DFT results

compound	space group	system	functional	remark	result
Cu3GaPd4	I4/mmm	neutral C in an interstitial position (C_i), 32-atom supercell, elemental reference states	r²SCAN+SOC	doubtful: it includes the strain energy of another functional's geometry	formation energy 3.18 eV
Ba2S2SiTe2(001) slab	P21/m	outermost layer Ba, subsurface Te	r²SCAN+rVV10	-	outward relaxation of surface Ba atoms relative to the slab center -0.36 Å
I2NbO	C2	-	r²SCAN+rVV10	-	constant-volume specific heat capacity at 298 K 0.249 J/(g K)
fluorite-type AuIn2	-	[111] axis strained uniaxially by +0.75%	PET-MAD-S 1.6 (machine-learned potential)	-	strain energy 0.147 meV/atom; uniaxial tensile stress (negative in compression) 0.304 GPa